Crystal; Symmetry; System; Method; Remark; Result; experiment
cubic Cu₃VS₄(110)/tetragonal CuGaS₂(110) junction; -; -; r²SCAN+rVV10; -; "work of separation (WoS) 0.843 J/m^2; shortest distance across the interface 2.18 Å; interface dipole potential -0.420 eV"; -
TmAgTe2; P-421m; electrons; r²SCAN + spin-orbit coupling; The undoped crystal's own electrons and holes change the coefficient by 10 μV/K or more up to 10¹⁸ per cm³ at 900 K, and the second set's often at heavier doping and lower temperature too. Those values hang on the gap, and on giving electrons and holes the same relaxation time. r2SCAN usually makes a gap too narrow. In the DFT code and without spin-orbit coupling, HSE06 gives these bands a gap of 1.40 eV; "thermoelectric power at 300 K and a carrier density of 1e+18 cm⁻³ -493 μV K⁻¹; thermoelectric power at 300 K and a carrier density of 1e+19 cm⁻³ -301 μV K⁻¹; thermoelectric power at 300 K and a carrier density of 1e+20 cm⁻³ -139 μV K⁻¹; thermoelectric power at 300 K and a carrier density of 1e+21 cm⁻³ -45 μV K⁻¹"; -
baddeleyite-type TiO2; P21/c; holes; r²SCAN + spin-orbit coupling; -; "largest ratio of power factor to scattering time at 300 K 21 ×10¹⁰ W/(m K² s); largest ratio of power factor to scattering time at 600 K 45 ×10¹⁰ W/(m K² s); largest ratio of power factor to scattering time at 900 K 62 ×10¹⁰ W/(m K² s)"; -
rhombohedral Ni₃Se₂(10-11)/tetragonal InGaP₂(100) [zincblende (110)] junction; -; -; r²SCAN+rVV10; this method failed a lab check: work of separation; work of separation (WoS) 0.81 J/m^2; -
Zr₂TiSnO₈; C222, no. 21; -; MACE-MPA-0 (machine-learned potential); -; "vt (polycrystal) 2.844 km/s; Debye temperature ΘD from the average sound velocity 396.7 K"; -
NiAuCu₂; R3m, no. 160; -; EAM (force field); -; minimum optical phonon frequency ω_min at the Γ point (imaginary modes negative) 51.74 cm-1; -
orthorhombic BiTaO₄; -; missing Ta atom; r²SCAN with HSE06 band edges; -; "number of unpaired electrons in the +2 charge state 1; number of unpaired electrons in the +1 charge state 0.00; number of unpaired electrons in the 0 charge state 1; number of unpaired electrons in the -2 charge state 1; number of unpaired electrons in the -3 charge state 0.00"; -
Ga₂Al₅As₄Sb₃; R3m, no. 160; -; r2SCAN meta-GGA; -; "unit cell dimension a 4.165 Å; lattice constant c 71.39 Å"; -
C11H11BF2O3S; P-1; -; r²SCAN+rVV10; -; "stiffness coefficient c44 5.3 GPa; stiffness coefficient c55 8.9 GPa; stiffness coefficient c66 4.0 GPa; stiffness coefficient c14 0.2 GPa; stiffness coefficient c15 4.9 GPa; stiffness coefficient c16 0.2 GPa"; -
NbV4N2; C2/m; -; r2SCAN meta-GGA; -; "Vzz at the Nb nucleus 5.45 ×10²¹ V/m²; EFG asymmetry parameter η at the Nb site 0.14; Nb quadrupolar coupling constant CQ (absolute value) 42.2 MHz; highest-frequency Nb NQR line 7.02 MHz; Vzz at the N nucleus -0.56 ×10²¹ V/m²; EFG asymmetry parameter η at the N site 0.55"; -
GeNb₂O₆; Cc, no. 9; Ti incorporated on the Nb sublattice, position 4a, x/a = 0.16, y/b = 0.25, z/c = 0.38; HSE06 hybrid DFT; further charges may be stable; "(+/−) defect level above the top of the valence band 0.66 eV; (+/−) defect level below the bottom of the conduction band 2.03 eV"; -
HfTaNbC₃; P-3m1, no. 164; -; PET-OMat-S (machine-learned potential); -; minimum optical phonon frequency ω_min at the Γ point (imaginary modes negative) 72.46 cm-1; -
CrTiV₂O₁₀; P-4m2, no. 115; -; r²SCAN+rVV10; -; "Ti quadrupolar coupling constant CQ (absolute value) 17.2 MHz; highest-frequency Ti NQR line 3.68 MHz; Vzz at the V nucleus -9.94 ×10²¹ V/m²; EFG asymmetry parameter η at the V site 0.64; V quadrupolar coupling constant CQ (absolute value) 12.5 MHz; highest-frequency V NQR line 2.56 MHz"; -
ZrCl₄; P2/c, no. 13; -; r²SCANh; -; ΔHf -2.12 eV per atom; formation enthalpy = -981.8 kJ/mol
CdMg₂SeTe₂; C222, no. 21; -; r2SCAN meta-GGA; -; minimum optical phonon frequency ω_min at the Γ point (imaginary modes negative) 26.94 cm-1; -
YCoZn₄; F-43m, no. 216; at 5 GPa; rSCAN; -; directional harmonic mean hole mass ⟨1/mh*⟩⁻¹ 0.206 m_0; -